Q: What does r2SCAN+rVV10 give for amorphous zirconium hafnium lanthanum oxide (Zr0.36Hf0.35La0.29O1.855) (remark: a learned potential made the glass)?
A: The density is 6.91 g/cm³.